DFT results

Task: estimate the r²SCAN result for orthorhombic Mn1 Ti1 V2 (space group Immm).
Answer: volume of the conventional unit cell (8 atoms) 105.4 Å³

Task: estimate the PBE result for Pb4Te3S (space group Pm-3m).
Answer: volume of the conventional unit cell (8 atoms) 268.8 Å³ and volume per atom 33.60 Å³

Q: What does r²SCAN give for rhombohedral As3 Ca2 Cd2 K1 (space group R-3m)?
A: The volume of the conventional unit cell (hexagonal axes) is 705.7 Å³, the number of atoms in the cell is 24 and the volume per atom is 29.41 Å³.

Q: What does r²SCAN give for N-wollastonite (YSiO2N) (space group C2/c)?
A: The volume of the conventional unit cell is 777.0 Å³ and the number of formula units Z is 12.

Q: What does PBEsol give for NaGeAsO5 (space group C2/c)?
A: The volume of the conventional unit cell (Z = 4) is 350.7 Å³.

Q: What does r²SCAN give for Sr3Ag9Al2 (space group Immm)?
A: The volume of the conventional unit cell is 628.3 Å³ and the number of atoms in the cell is 28.

Task: estimate the PBE+D3(BJ) result for orthorhombic Al1 As1 B3 N3 (space group Pmm2).
Answer: volume of the conventional unit cell 93.37 Å³ and number of atoms in the cell 8

Q: What does r²SCAN give for trigonal Co4 Fe1 Si1 (space group P3m1)?
A: The volume of the conventional unit cell is 65.94 Å³, the number of formula units Z is 1 and the volume per atom is 10.99 Å³.

Task: estimate the PBEsol result for tetragonal Al2 As5 Ga1 In2 (space group I-4m2).
Answer: volume of the conventional unit cell (20 atoms) 496.3 Å³ and volume per atom 24.81 Å³

Q: What does MACE-MPA-0 (machine-learned potential) give for orthorhombic ordered Ge0.5Si0.5O2 (space group C2221)?
A: The volume of the conventional unit cell is 376.2 Å³, the number of atoms in the cell is 24 and the volume per atom is 15.67 Å³.

Q: What does LDA give for orthorhombic Br8 Cd1 Cu4 Hg1 (space group Amm2)?
A: The volume of the conventional unit cell is 681.1 Å³ and the number of formula units Z is 2.

Q: What does PET-OMAD-S+D3(BJ) (machine-learned potential) give for trigonal H2 I1 La1 (space group P-3m1)?
A: The volume of the conventional unit cell (8 atoms) is 151.3 Å³.